Simulation summary

| Formula | Symmetry | System | lab value | Theory | Remark | Result |
|---|---|---|---|---|---|---|
| Y5Bi4P | I4/m | - | - | DFT-HSE06 | - | calculated band gap E_g 0.00 eV |
| Ag2CuAl5 | Cmmm | -2.25% biaxial strain in the (010) plane, other dimensions held | - | PET-MAD-S 1.6 (machine-learned potential) | - | energy relative to the unstrained structure 12.44 meV atom⁻¹; mean biaxial stress (tension positive) -6.011 GPa |
| Hf6Zn6N | Fd-3m | - | - | DFT-r2SCAN | - | average Bader volume per Hf atom 17.0 Å^3; average Bader volume per Zn atom 16.2 Å^3; average Bader volume per N atom 11.9 Å^3 |
| CaMnZnH6 | P63/mmc | - | - | DFT-r2SCAN | - | d_NN(Mn–H) 1.62 Å; d_NN(Zn–H) 1.82 Å; d_NN(Ca–H) 2.49 Å |
| KHf2Zr4As3Te6 | C2/m | - | - | r2SCAN, from the Fermi surface | - | mean free-carrier plasma frequency ω_pl 3.11 eV |
| BaZnSn3 | I4mm | - | - | DFT-r2SCAN | - | density ρ 6.47 g/cm^3; formation energy with respect to competing phases 43 meV atom⁻¹; atomization energy per atom 3.06 eV atom⁻¹; electronic density of states at the Fermi level N(E_F) 0.35 per eV per atom |
| MgV4Rh5 | P4/mmm | - | - | DFT-r2SCAN | metallic, and in good metals electrons carry most of the heat | Pugh's ductility index (B/G) 2.18; longitudinal wave velocity 5.97 km/s; shear sound velocity 3.18 km/s; Debye-averaged speed of sound 3.56 km/s; Θ_D 441 K; minimum lattice thermal conductivity κ_min 1.2 W/(m·K) |
| C15 GdIr2 | - | 193Ir Mössbauer resonance | - | DFT-r2SCAN | - | Ir isomer shift relative to Ir metal 1.08 mm/s |
| Cu2FeO4 | I41/amd | - | - | r2SCAN+U | - | absorptive part ε_2 of the interband dielectric function averaged from 800 to 2500 nm 2.2 |
| SrBeF4 | P21/c | - | - | DFT-HSE06 | - | calculated band gap E_g 9.99 eV |
| PdGa on a F-terminated diamond (110) substrate | - | - | - | DFT-r2SCAN | - | specific interfacial energy -3.39 J m-2 |
| In2VF4 | I4/mmm | - | - | r2SCAN+U shifted to the HSE06 gap | - | calculated onset energy in excess of the band gap E_g 0.55 eV; direct-transition absorption onset at α = 10 × 10⁴ cm⁻¹ 3.80 eV; direct optical absorption coefficient α at λ = 589 nm 1.4 per μm; photovoltaic efficiency limit of a 0.5 μm film from direct optical transitions 19.6 % |
| Ag3Sn2Si3P6 | I-43m | - | - | DFT-HSE06 | - | calculated band gap E_g 0.48 eV |
| InFeB2O6 | R-3 | spins parallel | - | DFT-HSE06 | - | magnetic moment 0.50 μB/atom |
| RbC4O2N2H3S | C2/m | - | - | DFT-r2SCAN | - | C44 8.3 GPa; C55 7.8 GPa; C66 3.6 GPa; C15 -2.6 GPa; C25 -5.1 GPa; C35 -9.4 GPa |
| Cd3InAlS6 | R3m | - | - | rVV10 | - | elastic stiffness coefficient c44 12.37 GPa; Poisson's ratio (Voigt–Reuss–Hill average) 0.398 |
| Cm2Ta2O7Cl2 | C2/m | - | - | DFT-r2SCAN | - | splitting between the top valence band and the next same-spin band 0.01 eV |
| Ca3Ag4In4 | Immm | - | - | DFT-r2SCAN | - | spectral extent of optical hyperbolicity 0.00 eV; absorptive part ε_2 of the interband dielectric function averaged from 800 to 2500 nm 35 |
| SrRh3Ga2 | P6/mmm | - | - | DFT-r2SCAN | - | ε_2^inter(0.5 eV) 22; ε_2^inter(0.75 eV) 37; ε_2^inter(1 eV) 55; ε_2^inter(1.25 eV) 31; ε_2^inter(1.5 eV) 15; ε_2^inter(2 eV) 13 |
| Rb6InP3S14 | C2/c | P vacancy, site 4e at 0 0.94 0.25 | - | DFT-HSE06 | further charges may be stable | (-/+) level relative to the valence band maximum 1.59 eV; (-/+) level's depth below the conduction band minimum 1.47 eV |
| 2H-WTe2 | P63/mmc | Se substituting for W, 25% Se | - | DFT-r2SCAN | - | calculated energy of the lowest unoccupied state relative to the highest occupied state 0.000 eV |
| beta-Zr2O(PO4)2 | - | temp. 300 K | - | DFT-r2SCAN | - | single-grain lattice thermal conductivity κ_l (a axis, 100 nm grain) 4.4 W/(m·K); b-axis lattice thermal conductivity of a single 100 nm grain 3.7 W/(m·K); lattice thermal conductivity κ_L of an individual 100 nm crystallite along the c axis 3.8 W/(m·K) |
| AlTaO4 | I41md | antisite aluminum on the tantalum sublattice | - | r2SCAN with HSE06 band edges | further charges may be stable | PL band width W(300 K) for electron capture by the -1 state 0.74 eV |
| YPt2Ga | P63/mmc | - | - | DFT-r2SCAN | - | C_abs/V of a small sphere in water (400–700 nm) 22 μm²/μm³; C_abs/V of a small sphere in water (700–1350 nm) 5.2 μm²/μm³ |
| AuCu I | - | titanium-on-copper substitution, on 1 of 16 sublattice sites | - | DFT (LDA) | - | density of states N(E) averaged over approximately E_F ± 0.4 eV 0.341 states/eV per atom |
| CsB3H8 | Cmcm | - | - | DFT-r2SCAN | - | centre of the most intense infrared absorption band 2505 cm-1; I_IR of the strongest band 583 km/mol; IR intensity summed over all modes 2659 km/mol; largest ω_LO among the polar modes 2567 cm-1 |
| Y2(CO3)2(C2O4)·2H2O | Cmcm | - | - | r2SCAN+rVV10 | - | powder SHG coefficient 0.00 pm/V; largest nonlinear optical coefficient d with fundamental and second harmonic polarised in the same direction 0.00 pm/V |
| Fe2Co | P-3m1 | - | Fe2Co (phase not stated): saturation magnetisation 2.43 T (298 K, saturation induction, approximate composition) | DFT-r2SCAN | - | largest atomic magnetic moment 3.02 μB; μ_0M_s 2.48 T; modulus of the electron spin polarization P(E_F) 2 %; FM stabilisation energy against the most favourable competing order 157 meV per magnetic atom |
| hexagonal La2O3 | P-3m1 | +1.8% [1-100]/[0001] shear strain | unstrained La2O3 (P-3m1): refractive index 1.89 (at 2000 nm) | HSE06+BSE | doubtful | E_B of the lowest-lying direct exciton 0.491 eV; index of refraction n at a wavelength of 589 nm accounting for electron-hole attraction 2.204 |
| InAl6Sb7 | R3 | at the lattice parameters of InGa6Sb7 | - | HSEsol | - | calculated band gap E_g 1.69 eV |
| GaCl | C2/m | - | - | r2SCAN+rVV10 | - | average electron effective mass 0.54 m₀ |
| Li2ReO3 | R-3c | - | - | DFT-r2SCAN | - | hole effective mass m_h* in the (001) plane 2.4 m₀; hole effective mass along [001] 0.97 m₀ |